First-principles data

crystal	space group	theory	result
TaNb2N3	Imm2	GGA-PBEsol	unit cell volume (Z = 4) 255.7 Å³; volume per atom 10.65 Å³
V4Co4Sn3Si	P-43m	GGA-PBE	unit cell volume 186.3 Å³; number of atoms in the cell 12; volume per atom 15.52 Å³
Zr4GaPN2	P-6m2	r²SCAN	unit-cell volume (Z = 1) 125.5 Å³; volume per atom 15.69 Å³
HfTi3N4	Pmmm	r²SCAN	volume of the unit cell 80.83 Å³; number of formula units Z 1
FeNi5	P4/mmm	r²SCAN	unit-cell volume 64.38 Å³; number of formula units Z 1
WSeO6	Fm-3m	LDA	unit-cell volume 397.1 Å³; number of formula units Z 4; volume per atom 12.41 Å³
Ni6NAsBi2	Fm-3m	GGA-PBEsol	volume of the conventional unit cell 573.0 Å³; number of formula units Z 4; volume per atom 14.33 Å³
HfPtS2Se2	P2/m	rVV10	volume of the unit cell 137.3 Å³; number of formula units Z 1; volume per atom 22.89 Å³
Hf2CS MAX phase	-	GGA-PBEsol	volume of the unit cell 115.8 Å³; number of formula units Z 2; volume per atom 14.48 Å³
CuMoO4	C2/m	r²SCAN+U	unit-cell volume 649.4 Å³; number of atoms in the cell 48
CoAsP	P2_1	PET-OMat-S (machine-learned potential)	conventional cell volume (Z = 4) 173.0 Å³
Zr10In3Sb3	P-62m	r²SCAN	volume of the conventional unit cell 362.9 Å³; number of formula units Z 1